PET-OMat-S (machine-learned potential) predicts that Ge2IrNi2Ti in P4mm, No. 99 has a conventional cell volume (6 atoms) of 82.81 Å³.